Simulation summary

We ran DFT (r2SCAN) on CsRu₄Si₂As₂ (space group No. 123) and found that its unit cell volume is 171.3 Å³ and its number of formula units Z is 1.
We ran CHGNet 0.3.0 (machine-learned potential) on Sr₂ScTaO₆ (space group No. 123) and found that its unit cell volume is 136.5 Å³ and its number of atoms in the cell is 10.
We ran DFT (PBEsol) on Sc₄Ru₃Co (space group No. 69) and found that its unit cell volume is 496.7 Å³ and its number of atoms in the cell is 32.
When ZrTi2AgN (space group P4/mmm) is calculated with DFT (r2SCAN), the unit cell volume (Z = 1) is 76.95 Å³ and the volume per atom is 15.39 Å³.
When ZnCd₅S₄Te₂ (space group No. 1) is calculated with hybrid DFT (HSE06), the unit cell volume is 328.3 Å³ and the number of atoms in the cell is 12.
We ran PET-OMat-S (machine-learned potential) on Cu2ZnSnSe4 (space group Amm2) and found that its unit cell volume is 382.8 Å³, its number of formula units Z is 2 and its volume per atom is 23.93 Å³.
When Ca₂BiSbO₆ (space group No. 148) is calculated with DFT (r2SCAN), the unit cell volume (hexagonal axes, 30 atoms) is 423.9 Å³ and the volume per atom is 14.13 Å³.
When CaCd2P2 (space group P-3m1) is calculated with BEEF-vdW, the unit cell volume is 115.6 Å³ and the number of formula units Z is 1.
We ran DFT (r2SCAN) on MoO3 (space group Ama2) and found that its unit cell volume is 208.8 Å³, its number of atoms in the cell is 16 and its volume per atom is 13.05 Å³.
We ran DFT (PBE) on HgSiS₃ (space group No. 22) and found that its unit cell volume (40 atoms) is 1578 Å³.
When W2Be2C3 (space group P63/mmc) is calculated with DFT (r2SCAN), the unit cell volume is 122.2 Å³ and the number of atoms in the cell is 14.
We ran PET-OMat-S (machine-learned potential) on V₁₀CuAu (space group No. 12) and found that its unit cell volume is 328.3 Å³, its number of atoms in the cell is 24 and its volume per atom is 13.68 Å³.
When TiCoGeSi (space group No. 31) is calculated with DFT-LDA, the unit cell volume is 103.9 Å³, the number of atoms in the cell is 8 and the volume per atom is 12.98 Å³.
When Zr₈C₃O₂ (space group No. 12) is calculated with DFT (r2SCAN), the unit cell volume is 400.7 Å³ and the number of atoms in the cell is 26.
We ran r2SCAN+D4 on Ti₂O₃(C₂O₄) (space group No. 2) and found that its unit cell volume is 121.1 Å³ and its number of atoms in the cell is 11.
When Ca2MgSi2O7 (space group P-421m) is calculated with revPBE+D3, the unit cell volume (24 atoms) is 307.2 Å³.